Calculated properties

Crystal	Space group	Theory	Energy width ΔE of the hyperbolic window [eV]	Average interband ε₂ between 800 and 2500 nm
Sr2LaAg3	#65	r2SCAN	0.00	23
La2Rh4SnGe3	#115	r2SCAN	0.00	37
Sc6SnSe3S2	#12	r2SCAN	0.00	26
ordered Mg1.5Zn4.5Au	#71	r2SCAN	0.00	59